{"compound": "zinc blende gallium nitride", "space_group": "F-43m, cubic", "method": "PBE", "unit cell volume (Z = 4) [Å³]": 94.16}
{"compound": "L21 InMnCu2", "method": "PET-OMat-S (machine-learned potential)", "unit cell volume [Å³]": 236.4, "number of atoms in the cell": 16, "volume per atom [Å³]": 14.77}
{"compound": "Zr5Ge4", "space_group": "P41212, tetragonal", "method": "r2SCAN", "unit cell volume (36 atoms) [Å³]": 695.5}
{"compound": "SrBa4O5", "space_group": "I4/m, tetragonal", "method": "r2SCAN", "unit cell volume [Å³]": 409.3, "number of atoms in the cell": 20}
{"compound": "Ir2Li", "space_group": "Fd-3m, cubic", "method": "AM05+U", "unit cell volume [Å³]": 376.9, "number of atoms in the cell": 24}
{"compound": "AlGaPN", "space_group": "Pmm2, orthorhombic", "method": "PBEsol", "unit cell volume [Å³]": 60.28, "number of formula units Z": 1}
{"compound": "vanadyl sulfate (VO(SO4))", "space_group": "P21/c, monoclinic", "method": "r2SCAN", "unit cell volume (Z = 4) [Å³]": 313.3, "volume per atom [Å³]": 11.19}
{"compound": "Zn2Pd2Ca", "space_group": "I4/mmm, tetragonal", "method": "PBEsol", "unit cell volume (10 atoms) [Å³]": 182.7}